* Ca2 O6 Ru1 Yb1 (P2_1/c): r2SCAN meta-GGA E(VB) − E(VB−1) in the spin channel of the valence-band maximum 0.10 eV